DFT results

Within DFT (PBEsol), GaAlB2As4 in P1 is found to have a CBM effective mass of 0.24 mₑ.
Within r²SCAN+U, FrMnF3 in Pm-3m is found to have a CBM effective mass of 0.40 mₑ.
LiAlO2 in P6_3/mmc (at 8 gigapascals) was studied in hybrid DFT (HSE06), where its CBM effective mass equals 0.52 mₑ.
RhAsS in Pmn2_1 was studied in DFT (r2SCAN), where its CBM effective mass equals 0.46 mₑ.
Within mBEEF, NaCa2AsO in P4/mmm is found to have a CBM effective mass of 0.29 mₑ.
C10H18BF3NO3PS in P-1 was studied in r²SCAN+rVV10, where its CBM effective mass equals 18.00 mₑ.
NaIO3 in Pnma was studied in DFT (r2SCAN), where its CBM effective mass equals 1.30 mₑ.
Within r²SCAN+rVV10, B2O3 in C2/m is found to have a CBM effective mass of 1.40 mₑ.
Li2TaNbSe6 in R3 was studied in DFT (PBEsol), where its CBM effective mass equals 0.36 mₑ.
Within DFT (r2SCAN), AuInO2 in P6_3/mmc is found to have a CBM effective mass of 0.41 mₑ.
BeCd4SSe4 in R3m was studied in DFT (PBEsol), where its CBM effective mass equals 0.09 mₑ.
Ca2ZnTe2S in Immm was studied in optB88-vdW, where its CBM effective mass equals 0.68 mₑ.
BaGa2O3S in Imm2 was studied in DFT (r2SCAN), where its CBM effective mass equals 0.37 mₑ.
BiInS3 in R3m (on the lattice of BiInSe3) was studied in HISS+SOC, where its CBM effective mass equals 0.38 mₑ.
Within DFT-LDA, C22H18O2 in P-1 (at 1 gigapascals) (remark: doubtful) is found to have a CBM effective mass of 6.70 mₑ.
Within DFT-LDA, C16H10ZnN4S4 in C2 (+1% biaxial strain in the (010) plane) (remark: doubtful) is found to have a CBM effective mass of 2.58 mₑ.
RbHSe in P2_1/m was studied in DFT (PBEsol), where its CBM effective mass equals 0.32 mₑ.
Within DFT (r2SCAN), Cd3PbTe4 in Pmm2 (remark: doubtful) is found to have a CBM effective mass of 0.32 mₑ.
C20H15BrN2OS in P-1 was studied in r²SCAN+rVV10, where its CBM effective mass equals 13.00 mₑ.
C7H5NO5Pb in P2_1/c was studied in r²SCAN+rVV10, where its CBM effective mass equals 3.00 mₑ.
Within rVV10, Ca2ICl3 in Cm (remark: doubtful) is found to have a CBM effective mass of 1.25 mₑ.
Li2RaSnSe4 in I-42m was studied in DFT (PBEsol), where its CBM effective mass equals 0.45 mₑ.
Within r²SCAN+U, ilvaite (CaFe3Si2O8(OH)) in Pnma is found to have a CBM effective mass of 11.00 mₑ.
CdInAsS in R3m was studied in r²SCAN+rVV10, where its CBM effective mass equals 0.07 mₑ.
C10H10BCl3CuF4N2S2 in P-1 was studied in r²SCAN+rVV10, where its CBM effective mass equals 49.00 mₑ.
Within DFT (r2SCAN), Cs2BaSn2Te4 in C2/m is found to have a CBM effective mass of 0.28 mₑ.
Within DFT (r2SCAN), KBC4O8 in Cmcm is found to have a CBM effective mass of 11.00 mₑ.
CaSe2O5 in Pbcn was studied in DFT (r2SCAN), where its CBM effective mass equals 1.30 mₑ.
Ni6OF11 in Cm was studied in r²SCAN+U, where its CBM effective mass equals 46.00 mₑ.
Within r²SCAN+D3(BJ), Rb2PdF2IBr in Pm is found to have a CBM effective mass of 1.00 mₑ.
K2Tl2Se2S in C2/m was studied in r²SCAN+rVV10, where its CBM effective mass equals 0.23 mₑ.
EuAl2S4 in Cccm was studied in DFT (r2SCAN), where its CBM effective mass equals 0.67 mₑ.